Ba$_{3}$Pt$_{7}$Au$_{2}$ [R$\bar{3}$m, No. 166] by r2SCAN => shear modulus 44.4 GPa, Young's modulus 119 GPa, Poisson ratio 0.34, density 14.4 g/cm³, hydrostatic bulk modulus 124 GPa, universal anisotropy index 0.14
Ga5P3Te3 [Pmm2], at 300 K by r2SCAN+rVV10 => lattice thermal conductivity 7.8 W/(m K), isotopically pure lattice thermal conductivity 8.2 W/(m K), lattice thermal conductivity in 100 nm grains 4.7 W/(m K), lattice thermal diffusivity 5.0 mm²/s, isochoric heat capacity 1.55 MJ/(m³ K), heat capacity weighted anharmonic linewidth percent of frequency 0.69
monoclinic HfO$_{2}$, Nb incorporated on the Hf sublattice next to Y incorporated on the Hf sublattice by HSE06 => net spin moment (charge +1) 1 μB, net spin moment (charge 0) 0 μB, net spin moment (charge -1) 1 μB, net spin moment (charge -2) 2 μB
LiErW$_{2}$O$_{8}$ [P2/c, No. 13] by r2SCAN => isochoric specific heat at 298 K 0.330 J/(g K)
Sr3Sc4O9 [R3] by r2SCAN => formation energy -3.54 eV/atom
SrPdAu$_{11}$ [C2/m, No. 12] by r2SCAN => absorption of a small sphere in water (400 to 700 nm) 24 μm²/μm³, absorption of a small sphere in water (700 to 1350 nm) 4.5 μm²/μm³
Cs$_{3}$AuF$_{7}$ [P4/mbm, No. 127] by r2SCAN => nearest neighbours (Au–F) 1.92 Å, nearest neighbours (Cs–F) 2.92 Å
Ca$_{2}$Ni$_{4}$GaAs$_{3}$ [P$\bar{4}$m2, No. 115] by r2SCAN => colour CIELAB (L*) 76, colour CIELAB (a*) -2, colour CIELAB (b*) 17, colour CIELAB (C*) 17